According to GGA-PBEsol, ZrSiC2 [P6_3mc] has a unit cell volume (Z = 2) of 105.6 Å³ and a volume per atom of 13.20 Å³. At the r²SCAN level, NaSrHfSbO6 [F-43m] shows a conventional cell volume of 519.2 Å³ and a number of formula units Z of 4. At the HSEsol level, YNiB2 [Amm2] shows a volume of the unit cell of 106.2 Å³ and a number of formula units Z of 2. At the r²SCAN+rVV10 level, Rb2Mg2S3 [C2/m] shows a unit-cell volume (Z = 2) of 380.4 Å³. According to PW91, wurtzite GaN [P63mc] has a unit cell volume of 48.39 Å³ and a number of formula units Z of 2. At the r²SCAN+D4 level, rock-salt vanadium(II) oxide [Fm-3m] shows a volume of the unit cell (Z = 4) of 77.04 Å³. At the PET-OMAD-S (machine-learned potential) level, Pt2PdGe [C2/m] shows a volume of the unit cell (Z = 4) of 238.2 Å³. At the MACE-MPA-0 (machine-learned potential) level, MnRh5Au2 [I4/mmm] (remark: not the ground state) shows a conventional cell volume (16 atoms) of 239.5 Å³. At the GGA-PBE level, ζ′-Au5Sn shows a volume of the conventional unit cell (hexagonal axes) of 337.2 Å³ and a number of atoms in the cell of 18. According to GGA-PBE, Ni2AlGe [Fm-3m] has a unit-cell volume of 198.1 Å³ and a number of formula units Z of 4. According to SevenNet-l3i5 (machine-learned potential), LaPt4 [I4/mmm] has a cell volume (10 atoms) of 198.2 Å³. At the r²SCANh level, PZT 25/75 [I4mm] shows a cell volume V (40 atoms) of 534.0 Å³. According to BLYP, InAuSb2 [P3m1] has a unit cell volume (Z = 1) of 142.7 Å³. According to GGA-PBEsol, pyrite-type tin(IV) oxide has a volume of the conventional unit cell (Z = 4) of 132.9 Å³ and a volume per atom of 11.08 Å³. According to r²SCAN+rVV10, Ni3Sb2S2 [C2/m] has a volume of the unit cell of 476.8 Å³ and a number of atoms in the cell of 28. At the LDA level, Sc2S2Se [P-3m1] shows a unit cell volume of 128.3 Å³ and a number of atoms in the cell of 5. At the HSE06 level, Sr4SbAsBr2 [P2_1/m] shows a unit cell volume (Z = 2) of 568.3 Å³. At the r²SCAN level, Na2Y2SnTe5 [R3m] shows a volume of the unit cell (hexagonal axes) of 967.2 Å³, a number of atoms in the cell of 30 and a volume per atom of 32.24 Å³. At the LDA level, L12 TaRh3 shows a conventional cell volume (4 atoms) of 55.94 Å³ and a volume per atom of 13.98 Å³. According to r²SCAN+rVV10, RbHgAs [P6_3/mmc] has a volume of the unit cell (6 atoms) of 188.3 Å³. According to rigid-ion Morse (force field), MnZnO2 [P-6m2] (remark: not the ground state) has a volume of the conventional unit cell (Z = 1) of 47.41 Å³ and a volume per atom of 11.85 Å³. According to GGA-PBEsol, TiGa2F8 [C2/m] has a cell volume (22 atoms) of 297.4 Å³. At the r²SCAN level, Mg3ZnS4 [P3m1] shows a unit cell volume of 175.2 Å³, a number of formula units Z of 1 and a volume per atom of 21.90 Å³. At the r²SCAN level, SrRuIrO6 [P312] shows a cell volume (Z = 1) of 124.7 Å³.